crystal & space group & system & theory & lowest static frequency in the superlattice at 600 K by SCPH in a potential corrected to r2SCAN [cm⁻¹] & static frequency of the softest mode that doubles the cell at 600 K by SCPH in a potential corrected to r2SCAN [cm⁻¹] & static frequency of the lowest optical mode at Γ at 600 K by SCPH in a potential corrected to r2SCAN [cm⁻¹] & static frequency of the lowest optical mode at Γ, if it's polar, at 600 K by SCPH in a potential corrected to r2SCAN [cm⁻¹] & anharmonicity σ at 600 K by SCPH in a potential corrected to r2SCAN & vibrational free energy at 600 K by SCPH in a potential corrected to r2SCAN [meV per atom] \\
\hline
HgAgTlTe2 & Pnma & temperature: 600 & self-consistent phonons (a learned potential corrected by r2SCAN, on DFT's structure as the potential relaxed it when warm) & 12 & 12 & 17 & 17 & 0.58 & -309.7 \\
BiSnBa3Cs & R3m & temperature: 600 & self-consistent phonons (a learned potential corrected by r2SCAN, on DFT's structure as the potential relaxed it when warm) & 18 & 18 & 33 & 33 & 0.38 & -301.9 \\